Computed values

[r²SCAN+rVV10] Mg₃TiSe₅ (space group P2₁/m): density = 4.47 g/cm³, energy above competing phases = 27 meV/atom, cohesive energy = 4.04 eV/atom
[r²SCAN+rVV10] zinc-blende ZnTe: density = 5.70 g/cm³, cohesive energy = 2.63 eV/atom [experimental value: density 5.67 g/cm³ (cubic, single crystal), cohesive energy 2.31 eV per atom (Born-Haber cycle)]
[DFT (r2SCAN)] SrNiSnAs (space group Cmcm): density = 6.43 g/cm³
[r²SCAN+rVV10] PrBi (space group P4/mmm) (remark: elastically unstable): density = 9.39 g/cm³